First-principles data

Compound & Symmetry & Method & Remark & Result \\
\hline
rhombohedral FeNiSb₂Ti₂ & R3m, rhombohedral & r2SCAN with spin–orbit coupling & The undoped crystal's own electrons and holes change the coefficient by 10 μV/K or more up to 10¹⁹ per cm³ at 900 K, and the second set's often at heavier doping and lower temperature too. Those values hang on the gap, and on giving electrons and holes the same relaxation time. HSE06 gives these bands a gap of 1.50 eV & thermoelectric power of the undoped crystal at 600 K with density-of-states scattering 715 μV K⁻¹; thermoelectric power of the undoped crystal at 900 K with density-of-states scattering 429 μV K⁻¹ \\
monoclinic ClGdMoO₄ & C2/m, monoclinic & r²SCAN & - & isochoric specific heat capacity (298 K) 0.392 J g⁻¹ K⁻¹ \\
Ti3NbMn8 & P3m1 & r²SCAN & - & stiffness coefficient c11 223 GPa; stiffness coefficient c12 15.6 GPa; stiffness coefficient c13 21.0 GPa; stiffness coefficient c33 233 GPa; stiffness coefficient c44 90.5 GPa; stiffness coefficient c14 -0.7 GPa \\
MnSn5Br12 & C2/m & r2SCAN+U+rVV10 shifted to the HSE06 gap & - & index of refraction at 589 nm for light polarized perpendicular to the ab-plane 2.35; index of refraction along b at a wavelength of 589 nm 2.45; index of refraction for a-polarized light (589 nm) 2.45 \\